Computed values

compound & space group & functional & photon-energy span of the hyperbolic band [eV] & metric chroma (C*) & CIE L* & a* (+ red, − green) & b* component in CIE L*a*b* color space & plasma energy (minimum over polarisation directions) [eV] \\
\hline
Pt2Ca2Si & Fdd2 & r²SCAN & 0.00 & 5 & 77 & 1 & 5 & 1.61 \\
Zr3Te2 & I4/mmm & r²SCAN+rVV10 & 0.00 & 5 & 69 & -2 & -4 & 1.15 \\
gersdorffite-P213 (NiAsS) & - & r²SCAN & 0.00 & 6 & 71 & 3 & -5 & 2.98 \\
HgLi2Na6 & P4mm & r²SCAN & 0.00 & 1 & 95 & 0.00 & 1 & 5.27 \\
Tl2Pd & I4/mcm & r²SCAN & 0.00 & 8 & 86 & 2 & 8 & 4.34 \\
LiCaAl & Pnma & r²SCAN & 0.00 & 4 & 84 & -4 & 0.00 & 1.87 \\
NaIr2B2 & Fddd & r²SCAN & 0.25 & 1 & 72 & 0.00 & -1 & 2.31 \\
HfSc2Se4 & Cmmm & r²SCAN+rVV10 & 0.00 & 18 & 50 & -8 & -16 & 3.72 \\